| Crystal | Symmetry | Theory | Result |
|---|---|---|---|
| Pb<sub>2</sub>MoO<sub>3</sub>F<sub>4</sub> | Cc, no. 9 | r²SCAN | energy above hull 0.0 meV/atom; cohesive energy 4.69 eV/atom; density 7.22 g/cm³; formation energy with spin-orbit coupling -2.287 eV/atom |
| Sr<sub>6</sub>Co<sub>4</sub>O<sub>13</sub> | C2/m, no. 12 | r²SCAN+U | energy above hull 19 meV/atom; density 5.36 g/cm³ |
| NaSr3UO6 | R-3c | r²SCAN+U | energy above hull 0.0 meV/atom; density 5.86 g/cm³ |
| Ba<sub>2</sub>CuReO<sub>6</sub> | R-3m, no. 166 | r²SCAN | energy above hull 26 meV/atom; cohesive energy 5.51 eV/atom; density 7.39 g/cm³; formation energy with spin-orbit coupling -2.246 eV/atom |
| K4AgNp3O12 | Im-3m | r²SCAN | energy above hull 5 meV/atom; cohesive energy 5.23 eV/atom; density 6.15 g/cm³; formation energy with spin-orbit coupling -2.594 eV/atom |
| Sr<sub>4</sub>Hf<sub>3</sub>SnO<sub>12</sub> | P-1, no. 2 | r²SCAN | energy above hull 0.0 meV/atom; cohesive energy 6.55 eV/atom; density 7.33 g/cm³; formation energy with spin-orbit coupling -3.363 eV/atom |
| LiCuUS4 | Imm2 | r²SCAN | energy above hull 87 meV/atom; cohesive energy 4.39 eV/atom; density 4.98 g/cm³; formation energy with spin-orbit coupling -1.155 eV/atom |
| NaLi3GeO4 | I41/a | r²SCAN | energy above hull 0.0 meV/atom; cohesive energy 4.42 eV/atom; density 3.10 g/cm³ |